{"formula": "calcite-type gallium borate", "sg": "R-3c, no. 167", "xc": "DFT (PBE)", "cell volume V (hexagonal axes) [Å³]": 270.3, "number of atoms in the cell": 30}
{"formula": "titanium dioxide (TiO2)", "sg": "P6222, no. 180", "xc": "revTPSS", "cell volume V [Å³]": 181.8, "number of formula units Z": 3}
{"formula": "Ba2ZnSi", "sg": "R3m, no. 160", "xc": "HSE06 hybrid DFT", "cell volume V (hexagonal axes, 12 atoms) [Å³]": 452.6}
{"formula": "La2Y3LuO9", "sg": "P3m1, no. 156", "xc": "SevenNet-0 (machine-learned potential)", "cell volume V (Z = 1) [Å³]": 218.6}
{"formula": "YScPd", "sg": "P-62m, no. 189", "xc": "r2SCAN meta-GGA", "cell volume V (Z = 3) [Å³]": 207.5, "volume per atom [Å³]": 23.05}
{"formula": "Ga6AsP2Sb3", "sg": "P31m, no. 157", "xc": "DFT-LDA", "cell volume V (12 atoms) [Å³]": 291.2}
{"formula": "LaMgAg2", "sg": "Fm-3m, no. 225", "xc": "DFT (PBE)", "cell volume V [Å³]": 384.5, "number of atoms in the cell": 16}
{"formula": "Ti3TaNb4Ru8", "sg": "P4mm", "xc": "PET-OMat-S (machine-learned potential)", "cell volume V (Z = 1) [Å³]": 248.5}
{"formula": "Ge2SSe", "sg": "R-3m, no. 166", "xc": "DFT (PBEsol)", "cell volume V (hexagonal axes) [Å³]": 242.0, "number of formula units Z": 3}
{"formula": "Mg2WTe2Cl4", "sg": "R3m", "xc": "r2SCAN+rVV10", "cell volume V (hexagonal axes, 27 atoms) [Å³]": 633.1}
{"formula": "Mg2Pd2Al", "sg": "Immm, no. 71", "xc": "r2SCAN meta-GGA", "cell volume V (10 atoms) [Å³]": 173.3}
{"formula": "ScInS2", "sg": "R-3m, no. 166", "xc": "PET-OMAD-S (machine-learned potential)", "cell volume V (hexagonal axes, Z = 3) [Å³]": 258.8}
{"formula": "wurtzite boron nitride", "xc": "SevenNet-l3i5+D3(BJ) (machine-learned potential)", "cell volume V [Å³]": 23.51, "number of atoms in the cell": 4}
{"formula": "CdZnTe2", "sg": "Pmc21, no. 26", "xc": "DFT (PBEsol)", "cell volume V [Å³]": 247.6, "number of formula units Z": 2, "volume per atom [Å³]": 30.96}
{"formula": "cesium hexachlorostannate (Cs2SnCl6)", "sg": "Fm-3m, no. 225", "xc": "MACE-MPA-0+D3(BJ) (machine-learned potential)", "cell volume V (Z = 4) [Å³]": 1123}
{"formula": "TaNb3Pt2Si4", "sg": "Cm, no. 8", "xc": "HSE06 hybrid DFT", "cell volume V [Å³]": 302.3, "number of formula units Z": 2}
{"formula": "PbSi5C6", "sg": "Pmm2, no. 25", "xc": "DFT-LDA", "cell volume V [Å³]": 134.1, "number of atoms in the cell": 12}
{"formula": "Cr3Ni12Zn", "sg": "P4/mmm, no. 123", "xc": "r2SCAN meta-GGA", "cell volume V [Å³]": 175.5, "number of formula units Z": 1}
{"formula": "Ir8Li3CuGe4", "sg": "I4/mmm", "xc": "r2SCAN+SOC", "cell volume V (Z = 2) [Å³]": 418.9, "volume per atom [Å³]": 13.09}
{"formula": "TaNbO4", "sg": "R3m", "xc": "HSE06+D3(BJ)", "cell volume V (hexagonal axes) [Å³]": 213.4, "number of atoms in the cell": 18}
{"formula": "WBrCl2", "sg": "Cmcm, no. 63", "xc": "r2SCAN+U+rVV10", "cell volume V (Z = 4) [Å³]": 429.4, "volume per atom [Å³]": 26.84}
{"formula": "ZnPt2Te2", "sg": "R-3m, no. 166", "xc": "r2SCAN+D4", "cell volume V (hexagonal axes) [Å³]": 307.3, "number of formula units Z": 3, "volume per atom [Å³]": 20.49}
{"formula": "HfTiZnGa", "sg": "I-4m2", "xc": "r2SCAN meta-GGA", "cell volume V [Å³]": 132.8, "number of formula units Z": 2, "volume per atom [Å³]": 16.60}
{"formula": "YAgSi", "sg": "P-62m, no. 189", "xc": "rev-vdW-DF2", "cell volume V (9 atoms) [Å³]": 180.2}
{"formula": "BaAu2ZnGa", "sg": "I-4m2", "xc": "PET-OMat-S (machine-learned potential)", "cell volume V (Z = 2) [Å³]": 238.3}
{"formula": "Ga5AsSe4", "sg": "Immm, no. 71", "xc": "r2SCAN meta-GGA", "cell volume V [Å³]": 400.6, "number of formula units Z": 2}
{"formula": "Cu10AgAu", "sg": "C2/m", "xc": "HSE06 hybrid DFT", "cell volume V (24 atoms) [Å³]": 311.3}
{"formula": "NiAu8", "sg": "I4/mmm", "xc": "r2SCAN meta-GGA", "cell volume V (Z = 2) [Å³]": 302.8}
{"formula": "Pt2Pd3Cu", "sg": "P4/mmm, no. 123", "xc": "HSE06 hybrid DFT", "cell volume V [Å³]": 86.93, "number of formula units Z": 1, "volume per atom [Å³]": 14.49}
{"formula": "TlIn2I3", "sg": "P21/m, no. 11", "xc": "r2SCAN+rVV10", "cell volume V [Å³]": 442.7, "number of atoms in the cell": 12, "volume per atom [Å³]": 36.89}
{"formula": "Fe3P2O10", "sg": "C2/m, no. 12", "xc": "MACE-MPA-0 (machine-learned potential)", "cell volume V [Å³]": 356.3, "number of atoms in the cell": 30, "volume per atom [Å³]": 11.88}
{"formula": "Mo4AgB4Sb", "sg": "P2221, no. 17", "xc": "r2SCAN meta-GGA", "cell volume V [Å³]": 516.8, "number of atoms in the cell": 40}